Simulation summary

formula & symmetry & system & functional & remark & RPBE activation energy for N2 dissociation from the gas phase [eV] \\
\hline
Fe2TiAl & Fm-3m & (100) surface & RPBE & on the Fe side of (100), nearest to Fe & 0.03 \\